First-principles data

| formula | space group | theory | result |
|---|---|---|---|
| KPbCr2F9 | Pnma | r²SCAN+U | electrons per atom (filled shells, Cr 3d) 3.9; band centre from the valence band top (filled shells, Cr 3d) -2.05 eV; electrons per atom (filled shells, F 2p) 5.6; band centre from the valence band top (filled shells, F 2p) -3.60 eV |
| CoV2Te6 | C2/m | r²SCAN+rVV10 | electrons per atom (filled shells, Co 3d) 8.0; band centre from the Fermi level (filled shells, Co 3d) -1.56 eV; electrons per atom (filled shells, V 3d) 3.9; band centre from the Fermi level (filled shells, V 3d) -1.80 eV; electrons per atom (filled shells, Te 5s) 1.9; band centre from the Fermi level (filled shells, Te 5s) -11.30 eV |